Calculated properties

We ran DFT (PBEsol) on MgAg2SiSe4 [I-42m] (remark: doubtful) and found that its average electronic part of the relative permittivity is 7.691 and its mean long-wavelength refractive index is 2.773.
We ran HSE06 hybrid DFT on the Ag 3d5/2 core level of Ag2In2SeS3 [C2] and found that its binding energy relative to the valence band maximum is 364.91 eV.
When GaAlN2 [P4/nmm] (-0.8% biaxial strain in the (001) plane) is calculated with DFT-LDA, the cell volume per atom is 9 Å³ per atom.
When Sc₂HfVO₆ [R3] is calculated with r²SCAN+U, the cell volume per atom is 12 Å³ per atom.